Simulation summary

| Compound | Symmetry | Theory | Result |
|---|---|---|---|
| Sc4Pd3 | R-3m | r²SCAN | Sc 3d electron count per atom (filled states) 1.7; band center ε_3d − E_F of occupied Sc states -2.11 eV; Pd 4d electron count per atom (filled states) 9.3; band center ε_4d − E_F of occupied Pd states -3.91 eV |
| Sr2Bi2O5 | Ima2 | r²SCAN | Bi 6s electron count per atom (filled states) 1.7; bismuth 6s band centre (filled states only, valence band top at zero) -9.16 eV; Bi 6p electron count per atom (filled states) 1.5; bismuth 6p band centre (filled states only, valence band top at zero) -4.20 eV; O 2p electron count per atom (filled states) 5.1; oxygen 2p band centre (filled states only, valence band top at zero) -2.99 eV |
| YScNiZn | F-43m | r²SCAN | Zn 3d electron count per atom (filled states) 9.9; band center ε_3d − E_F of occupied Zn states -7.42 eV |
| Sr2Ni4SnAs3 | P-4m2 | r²SCAN | As 4s electron count per atom (filled states) 1.7; band center ε_4s − E_F of occupied As states -11.58 eV; As 4p electron count per atom (filled states) 4.1; band center ε_4p − E_F of occupied As states -3.82 eV |
| Ba3Ca2Sb3 | P63/mcm | r2SCAN+rVV10 | Ba 5p electron count per atom (filled states) 6.0; barium 5p band centre (filled states only, valence band top at zero) -13.93 eV; Sb 5s electron count per atom (filled states) 1.8; antimony 5s band centre (filled states only, valence band top at zero) -8.72 eV; Sb 5p electron count per atom (filled states) 4.9; antimony 5p band centre (filled states only, valence band top at zero) -1.95 eV |
| CuMoTeO6 | P21212 | r2SCAN+U+rVV10 | Cu 3d electron count per atom (filled states) 9.2; copper 3d band centre (filled states only, valence band top at zero) -3.28 eV; Mo 4d electron count per atom (filled states) 3.4; molybdenum 4d band centre (filled states only, valence band top at zero) -4.40 eV; Te 5s electron count per atom (filled states) 1.4; tellurium 5s band centre (filled states only, valence band top at zero) -8.04 eV |
| K2MgO2 | Ibam | r²SCAN | K 3p electron count per atom (filled states) 6.0; potassium 3p band centre (filled states only, valence band top at zero) -13.04 eV; O 2p electron count per atom (filled states) 5.5; oxygen 2p band centre (filled states only, valence band top at zero) -0.99 eV |
| Zr2Ir6B | Fm-3m | r²SCAN | Zr 4d electron count per atom (filled states) 2.9; band center ε_4d − E_F of occupied Zr states -3.62 eV; Ir 5d electron count per atom (filled states) 7.9; band center ε_5d − E_F of occupied Ir states -3.61 eV; B 2p electron count per atom (filled states) 2.6; band center ε_2p − E_F of occupied B states -5.98 eV |
| Zr2Ge | Pnma | r²SCAN | Zr 4d electron count per atom (filled states) 3.1; band center ε_4d − E_F of occupied Zr states -1.55 eV; Ge 4s electron count per atom (filled states) 1.3; band center ε_4s − E_F of occupied Ge states -8.74 eV; Ge 4p electron count per atom (filled states) 3.1; band center ε_4p − E_F of occupied Ge states -2.64 eV |
| LaZn2Ge | P4/mmm | r²SCAN | La 5d electron count per atom (filled states) 2.9; band center ε_5d − E_F of occupied La states -2.22 eV; La 4f electron count per atom (filled states) 0.1; band center ε_4f − E_F of occupied La states -1.52 eV; Zn 3d electron count per atom (filled states) 10; band center ε_3d − E_F of occupied Zn states -7.24 eV |
| Nd2(C2O4)(HPO3)2·4H2O | P-1 | r²SCAN | P 3p electron count per atom (filled states) 1.4; phosphorus 3p band centre (filled states only, valence band top at zero) -4.95 eV; O 2p electron count per atom (filled states) 4.9; oxygen 2p band centre (filled states only, valence band top at zero) -2.73 eV |
| CrRuRh2 | Pmm2 | r²SCAN | Cr 3d electron count per atom (filled states) 4.9; band center ε_3d − E_F of occupied Cr states -2.38 eV; Ru 4d electron count per atom (filled states) 7.2; band center ε_4d − E_F of occupied Ru states -3.13 eV; Rh 4d electron count per atom (filled states) 8.2; band center ε_4d − E_F of occupied Rh states -3.32 eV |
| FePd8In2 | Immm | r²SCAN | In 5p electron count per atom (filled states) 1.9; band center ε_5p − E_F of occupied In states -3.24 eV |
| C4H14Cl2N2O6Zn | C2/c | r2SCAN+rVV10 | C 2p electron count per atom (filled states) 2.3; carbon 2p band centre (filled states only, valence band top at zero) -5.21 eV; O 2p electron count per atom (filled states) 4.8; oxygen 2p band centre (filled states only, valence band top at zero) -3.08 eV; Cl 3p electron count per atom (filled states) 5.7; chlorine 3p band centre (filled states only, valence band top at zero) -0.75 eV |
| GaRhF6 | R-3 | r²SCAN | Ga 4s electron count per atom (filled states) 0.4; gallium 4s band centre (filled states only, valence band top at zero) -7.90 eV; Ga 4p electron count per atom (filled states) 0.5; gallium 4p band centre (filled states only, valence band top at zero) -5.84 eV; Rh 4d electron count per atom (filled states) 7.0; rhodium 4d band centre (filled states only, valence band top at zero) -1.70 eV |
| Pb3Bi2Po2S4 | R-3m | r2SCAN+rVV10 | Pb 6s electron count per atom (filled states) 1.9; lead 6s band centre (filled states only, valence band top at zero) -7.37 eV; Pb 6p electron count per atom (filled states) 1.5; Bi 6s electron count per atom (filled states) 2.0; bismuth 6s band centre (filled states only, valence band top at zero) -10.55 eV; Bi 6p electron count per atom (filled states) 2.5 |